Task: estimate the DFT-r2SCAN result for hexagonal Ca₂Sr₇ [P6̄2m, no. 189].
Answer: unit cell volume (9 atoms) 485.5 Å³

Q: What does DFT-r2SCAN give for monoclinic AuLi₄As₂ [C2/m, no. 12]?
A: The unit cell volume is 456.4 Å³ and the number of atoms in the cell is 28.

Q: What does r2SCAN+rVV10 give for VTcSe4 [Cm]?
A: The unit cell volume (12 atoms) is 243.4 Å³.

Q: What does r2SCAN+rVV10 give for monoclinic N₃H₂₀Si₄Cl₃ [P2, no. 3]?
A: The unit cell volume is 332.7 Å³ and the number of atoms in the cell is 30.

Q: What does PET-OMat-S (machine-learned potential) give for trigonal Mn₂Pd [P3̄m1, no. 164] (remark: not the ground state)?
A: The unit cell volume (3 atoms) is 43.65 Å³.

Task: estimate the DFT-r2SCAN result for CdSnSeBr2 [Cmcm].
Answer: unit cell volume (20 atoms) 592.4 Å³

Task: estimate the MACE-MPA-0 (machine-learned potential) result for orthorhombic NbTiZr₄Hf₂O₁₆ [Imm2, no. 44].
Answer: unit cell volume 610.9 Å³ and number of atoms in the cell 48

Task: estimate the r2SCAN+U result for cubic Fe₄AcBa₃O₁₂ [Im3̄m, no. 229].
Answer: unit cell volume (40 atoms) 498.4 Å³